Task: estimate the r²SCAN result for tetragonal platinum cadmium arsenide Pt5CdAs (space group P4/mmm).
Answer: Drude plasma energy ħΩ_p 4.40 eV, RMS Fermi velocity 5.40 ×10⁵ m/s, product of resistivity and mean free path 15.5 ×10⁻¹⁶ Ω m², lowest free-carrier plasma energy 4.29 eV, ωp,max 4.46 eV and ρλ along the most favorable axis 15.4 ×10⁻¹⁶ Ω m²

Q: What does r²SCAN give for cubic calcium fluoride (space group Fm-3m)?
A: The first-neighbor distance r(Ca–F) is 2.36 Å.

Task: estimate the r²SCAN+rVV10 result for Ba2HTeF (space group I-4m2).
Answer: distance to the convex hull 0.0 meV/atom, cohesive energy Ec 4.36 eV atom⁻¹, density 5.33 g cm⁻³ and spin-orbit-corrected formation energy per atom -2.323 eV atom⁻¹

Task: estimate the r²SCAN + spin-orbit coupling result for K2NaPaO4 (space group P2/m).
Answer: valence-band spin-splitting energy 0.00 meV, k-linear spin-splitting coefficient of the valence band 0.00 eV Å, energy separation of the spin-split conduction bands 0.00 meV and spin-splitting parameter α of the conduction band 0.00 eV Å

Task: estimate the r²SCAN+rVV10 result for α-Bi2O2(SeO3) (space group Aem2).
Answer: stiffness matrix element C11 71.3 GPa, stiffness matrix element C12 31.6 GPa, stiffness matrix element C13 30.9 GPa, stiffness matrix element C22 89.6 GPa, stiffness matrix element C23 35.1 GPa and stiffness matrix element C33 109 GPa

Q: What does PBEsol give for trigonal BaOsGeO6 (space group P-31c)?
A: The average volume per atom is 14.4 Å³ per atom.

Q: What does HSE06 give for N on O's site next to Sr on La's site in hexagonal La2O3 (space group P-3m1) (remark: the host may rearrange around N_O–Sr_La(+2); the host may rearrange around N_O(+3); N_O(+3) may not be converged)?
A: The binding energy of the complex (positive = bound) for N_O (q = +3) + Sr_La (q = -1) -> (N_O-Sr_La) (q = +2) is 0.73 eV.

Q: What does r²SCAN give for monoclinic Ni8Ge2Sb (space group C2/m)?
A: The first-neighbor distance r(Ni–Ge) is 2.33 Å and the first-neighbor distance r(Ni–Sb) is 2.52 Å.

Q: What does r²SCAN give for AuGa (space group Pnma)?
A: The √⟨u²⟩ per Cartesian component for Au at 0 K is 0.037 Å and the √⟨u²⟩ per Cartesian component for Ga at 0 K is 0.046 Å.

Q: What does HSE06+D3 give for tetragonal sodium aluminum telluride NaAlTe2 (space group I-42d)?
A: The ΔEf is -0.76 eV atom⁻¹.

Q: What does PBEsol give for orthorhombic HfTa2Cu3Zn6 intermetallic (space group Cmm2)?
A: The average volume per atom is 14.3 Å³ per atom.

Q: What does r²SCAN+rVV10 give for CaI2 (space group P-3m1) (at 300 K)?
A: The median mean free path (MFP) of heat-conducting phonons is 18 nm, the median phonon group velocity (heat-carrying modes) is 1.4 km/s and the median relaxation time of heat-carrying phonons is 12 ps.

Task: estimate the GAM result for SbAlB2P4 (space group Pm).
Answer: density of states within about 0.2 eV of the Fermi energy 0.154 states/eV per atom

Task: estimate the r²SCAN result for hexagonal YAgGa intermetallic (space group P-6m2).
Answer: interband part of Im ε(ω) at a photon energy of 0.5 eV 36, interband part of Im ε(ω) at a photon energy of 0.75 eV 40, interband part of Im ε(ω) at a photon energy of 1 eV 38, interband part of Im ε(ω) at a photon energy of 1.25 eV 27, interband part of Im ε(ω) at a photon energy of 1.5 eV 23 and interband part of Im ε(ω) at a photon energy of 2 eV 18

Q: What does r²SCAN give for BaNi6Al12 (space group R-3m)?
A: The Drude plasma energy ħΩ_p is 3.38 eV, the RMS Fermi velocity is 5.60 ×10⁵ m/s, the product of resistivity and mean free path is 25.6 ×10⁻¹⁶ Ω m², the lowest free-carrier plasma energy is 3.18 eV, the ωp,max is 3.75 eV and the ρλ along the most favorable axis is 22.5 ×10⁻¹⁶ Ω m².

Task: estimate the optB86b-vdW result for SrHg5P4 (space group P-3m1) (remark: doubtful: it includes the strain energy of another functional's geometry).
Answer: ΔEf 0.00 eV atom⁻¹

Task: estimate the r²SCAN+U+rVV10 result for triclinic potassium copper molybdenum bromide KCu2MoBr8 (space group P-1).
Answer: average volume per atom 29.6 Å³ per atom

Q: What does r²SCAN give for GaNb4Se4S4 (space group F-43m)?
A: The cohesive energy Ec is 4.99 eV atom⁻¹.

Q: What does r²SCAN+rVV10 give for I-42m Cu2ZnGeS4(110) covered by Pm-3m ErMg(110), coincidence cell 2?
A: The shortest film–substrate distance is 2.39 Å and the interfacial dipole is -1.19 eV.

Task: estimate the r²SCAN result for tetragonal AgCuZnGeTe4 (space group I-4) (under biaxial strain of +1.5% in the (001) plane, other dimensions fixed).
Answer: softest optical mode frequency at q = 0 (negative if unstable) 44.20 cm^-1

Task: estimate the r²SCAN result for N on O's site next to N on O's site in MgO (space group Fm-3m).
Answer: lowest total energy found for defects 4.21 Å apart minus that of the nearest pair in the -2 charge state -0.20 eV

Task: estimate the r²SCAN result for trigonal CsLa(SeO4)2 (space group P-3).
Answer: average volume of cesium atoms by Bader partitioning 38.0 Å^3, average volume of lanthanum atoms by Bader partitioning 19.6 Å^3, average volume of selenium atoms by Bader partitioning 8.6 Å^3 and average volume of oxygen atoms by Bader partitioning 19.3 Å^3

Task: estimate the r²SCAN result for Mg5B4 (space group Pmmm) (no spin).
Answer: average volume per atom 13.9 Å³ per atom

Task: estimate the r²SCAN+rVV10 result for Pm-3m SrTiO3(100) covered by C2/m CuAl(001).
Answer: shortest film–substrate distance 1.86 Å and interfacial dipole -0.12 eV

Q: What does r²SCAN+U+rVV10 give for triclinic lead copper manganese chloride PbCu2MnCl8 (space group P-1)?
A: The μ_Cu is -0.38 μB and the μ_Mn is 3.91 μB.

Q: What does r²SCAN give for monoclinic copper(II) orthovanadate (space group P2_1/c) (300 K)?
A: The median velocity of phonons carrying heat along the best-conducting direction is 2.8 km/s and the median lifetime of heat-carrying phonons along the direction of highest thermal conductivity is 16 ps.

Task: estimate the r²SCAN+rVV10 result for triclinic niobium telluride Nb2Te9 (space group P-1).
Answer: K0 19 GPa

Task: estimate the r²SCAN result for monoclinic rubidium scandium chromium oxide RbScCr2O8 (space group C2/m).
Answer: electronic dielectric constant 3.20, lattice contribution to the static dielectric constant 5.67, n 1.79, n_max − n_min 0.158, sub-bandgap reflectance 0.080 and αel 20.7 Å³ per formula unit

Q: What does r²SCAN + spin-orbit coupling give for n-type conduction in tetragonal Ba2TiSe2S2 (space group I4/mmm) (remark: The undoped crystal's own electrons and holes change the coefficient by 10 μV/K or more up to 10¹⁹ per cm³ at 300 K, up to 10²⁰ at 600 K and up to 10²⁰ at 900 K, and the second set's often at heavier doping and lower temperature too. Those values hang on the overlap, and on giving electrons and holes the same relaxation time. r2SCAN can close a real gap. HSE06 gives these bands a gap of 0.36 eV)?
A: The Seebeck coefficient α for a doping density of 1e+18/cm³ at 600 K is -49 μV K⁻¹, the Seebeck coefficient α for a doping density of 1e+19/cm³ at 600 K is -58 μV K⁻¹ and the Seebeck coefficient α for a doping density of 1e+20/cm³ at 600 K is -84 μV K⁻¹.

Q: What does PBEsol give for cubic calcium beryllium germanide CaBeGe (space group F-43m)?
A: The directional harmonic mean hole mass ⟨1/mh*⟩⁻¹ is 0.384 m_0, the elastic stiffness coefficient c11 is 113.0 GPa, the elastic stiffness coefficient c12 is 26.81 GPa and the elastic stiffness coefficient c44 is -1.25 GPa.

Q: What does PBEsol give for Cd5S3Se2 (space group Immm)?
A: The density of states within about 0.2 eV of the Fermi energy is 0.204 states/eV per atom.

Task: estimate the r²SCAN result for BaPm2F8 (space group C2/m).
Answer: electron DOS mass mde 1.1 m_0, Nc at 300 K 2.9e+19 cm^-3, energy of the next conduction band above the lowest one 0.50 eV, effective mass of holes 11 m_0, mh* (DOS) 11 m_0 and effective density of states in the valence band at 300 K 8.8e+20 cm^-3